Calculated properties

DFT-PBEsol gives ZrTa2GaC2 (#186) a volume of the conventional unit cell (12 atoms) of 164.5 Å³.
DFT-r2SCAN predicts that Sc4Hf3Os5 (#123) has a unit cell volume (12 atoms) of 221.9 Å³ and a volume per atom of 18.49 Å³.
HISS+SOC predicts that LaSc2RhZn2 (#107) has a volume of the unit cell (Z = 4) of 496.2 Å³ and a volume per atom of 20.68 Å³.
MACE-MPA-0 (machine-learned potential) gives MnCo3PbSn3 (#146) a volume of the conventional unit cell (hexagonal axes, Z = 3) of 410.0 Å³ and a volume per atom of 17.08 Å³.
DFT-r2SCAN predicts that CaPtSn4 (#11) has a unit cell volume (12 atoms) of 298.4 Å³.
DFT-r2SCAN gives Nb5Ga6 (#65) a unit cell volume of 360.6 Å³ and a number of formula units Z of 2.
DFT-HSE06 predicts that YAg (Cmcm) has a volume of the conventional unit cell of 199.6 Å³ and a number of formula units Z of 4.
rev-vdW-DF2 gives Au2ClI (#38) a unit cell volume of 185.1 Å³ and a number of atoms in the cell of 8.
DFT-r2SCAN gives KFe4N4 (#65) a volume of the conventional unit cell of 285.3 Å³ and a number of formula units Z of 2.
r2SCAN+rVV10 gives Ga4SeS3 (#160) a volume of the unit cell (hexagonal axes) of 536.4 Å³ and a number of atoms in the cell of 24.
DFT-r2SCAN predicts that V4W3Os5 (P4/mmm) has a volume of the conventional unit cell (Z = 1) of 171.8 Å³.
SOGGA11 predicts that niobium monoxide (NbO) (#221) has a unit cell volume (6 atoms) of 73.62 Å³.
PET-MAD-S 1.6 (machine-learned potential) gives NaCuS (P63/mmc) a conventional cell volume (6 atoms) of 105.6 Å³.
r2SCAN+U predicts that MnSnF6 (#148) has a volume of the conventional unit cell (hexagonal axes, Z = 3) of 346.6 Å³.
vdW-DF gives Cs3KAg2P2 (#6) a unit-cell volume of 287.2 Å³ and a number of atoms in the cell of 8.
DFT-r2SCAN predicts that Li2SrAl4 (R-3m) has a unit cell volume (hexagonal axes) of 451.3 Å³, a number of atoms in the cell of 21 and a volume per atom of 21.49 Å³.
DFT-PBEsol predicts that HfZrSn2As2 (Pmma) has a conventional cell volume of 251.9 Å³ and a number of atoms in the cell of 12.
r2SCAN+U gives MnSnGeO6 (#33) a conventional cell volume of 359.6 Å³ and a number of formula units Z of 4.
r2SCAN+rVV10 predicts that LiSbSe2 (#58) has a cell volume of 184.5 Å³ and a number of formula units Z of 2.
rVV10 predicts that Ta3Se2 (I4/mmm) (remark: doubtful) has a unit cell volume (10 atoms) of 202.7 Å³.
DFT-PBEsol gives AgNi8In3 (#160) a unit cell volume (hexagonal axes) of 473.1 Å³ and a number of formula units Z of 3.
r2SCAN+rVV10 predicts that MoPt3 (P63/mmc) has a conventional cell volume (Z = 2) of 120.9 Å³ and a volume per atom of 15.11 Å³.
DFT-PBEsol predicts that BaSm2Ti4O12 (#6) has a unit cell volume of 2055 Å³, a number of formula units Z of 9 and a volume per atom of 12.02 Å³.
PET-OMat-S (machine-learned potential) gives CuVOSe (#25) (remark: doubtful: it relaxed to a cell whose proportions differ from the given one's by over 8%) a unit cell volume of 66.46 Å³, a number of atoms in the cell of 4 and a volume per atom of 16.62 Å³.
EAM (force field) gives MgNi2Cu3 (#191) a unit-cell volume (6 atoms) of 87.35 Å³.
r2SCAN+U gives FePa(PO4)2 (#2) a unit cell volume of 152.6 Å³ and a number of atoms in the cell of 12.
DFT-r2SCAN gives KLi2Bi (#59) a unit-cell volume (Z = 2) of 232.9 Å³ and a volume per atom of 29.12 Å³.
DFT-HSE06 predicts that Y2GaSi2 (#71) has a unit cell volume of 203.3 Å³ and a number of formula units Z of 2.
PET-OMat-S (machine-learned potential) predicts that Al5GaSb6 (Cm) has a conventional cell volume of 725.0 Å³ and a number of formula units Z of 2.
DFT-PBEsol predicts that NbIr3 (Pm-3m) has a conventional cell volume of 58.48 Å³ and a number of formula units Z of 1.
PET-MAD-S 1.6 (machine-learned potential) predicts that Al2GaN3 (#164) has a conventional cell volume of 51.66 Å³ and a number of atoms in the cell of 6.
DFT-r2SCAN predicts that Tl4MnRu3O14 (R-3m) has a unit cell volume (hexagonal axes, Z = 3) of 783.4 Å³ and a volume per atom of 11.87 Å³.